* GaScN2 (space group R-3m): DFT (PBEsol) m_e* 0.49 mₑ
* Ga3AlP4 (space group P-43m), on the lattice of Ga3AlAs4: DFT-LDA m_e* 0.09 mₑ
* AlSb (space group F-43m), +5.4% shear strain between [001] and [110]: DFT (PBE) m_e* 0.16 mₑ [experiment: unstrained AlSb (F-43m): electron mass = 0.39 m_e (300 K)]
* tin nitride (space group I-43d), at 15 GPa: r2SCAN meta-GGA m_e* 0.13 mₑ
* MgBa2H6 (space group P-3m1): r2SCAN meta-GGA m_e* 0.42 mₑ
* CdS (space group Cmc21): DFT (PBEsol) m_e* 0.12 mₑ [experiment: CdS (P63mc): electron mass = 0.2 m_e (0 K)]
* cubic rubidium selenide, at 1 GPa: DFT (PBEsol) m_e* 0.31 mₑ
* chalcopyrite copper aluminum disulfide (space group I-42d): r2SCAN meta-GGA m_e* 0.40 mₑ [experiment: electron mass = 0.12 m_e (single crystal, exciton reflectivity analysis)]